First-principles data

r2SCAN gives rhombohedral SrNi4 in R-3m a density of 5.34 g/cm³, an energy above competing phases of 233 meV/atom and a cohesive energy of 3.87 eV/atom.
r2SCAN+U gives monoclinic CoAsO4 in P2/c (spin-unpolarized) a density of 6.23 g/cm³.
r2SCAN predicts that tetragonal CaZn12 in I4/mmm has a density of 6.86 g/cm³, a cohesive energy of 1.67 eV/atom and a states at Fermi level of 0.223 per eV per atom.
r2SCAN+rVV10 predicts that Ba2MgBe3P4 in C222 has a density of 3.84 g/cm³, an energy above competing phases of 57 meV/atom and a cohesive energy of 4.10 eV/atom.
r2SCAN gives orthorhombic KGeON in Pca2_1 a density of 3.88 g/cm³, an energy above competing phases of -66 meV/atom and a cohesive energy of 4.26 eV/atom.
r2SCAN gives Zn2SiO4 in I-42m a density of 4.31 g/cm³, an energy above competing phases of 30 meV/atom and a cohesive energy of 4.94 eV/atom. When Zn2SiO4 (willemite, R-3) is measured, the density is 4.17 g/cm³ (X-ray density from cell).
r2SCAN predicts that orthorhombic U5Ni3C in Ama2 has a density of 13.97 g/cm³, a cohesive energy of 5.43 eV/atom and a states at Fermi level of 1.39 per eV per atom.
r2SCAN+rVV10 gives orthorhombic PbLaCuS3 in Pnma a density of 6.39 g/cm³, an energy above competing phases of 7 meV/atom and a cohesive energy of 4.79 eV/atom. Measurements on PbLaCuS3 (orthorhombic) find a density of 6.341 g/cm³ (single crystal, calculated from X-ray cell).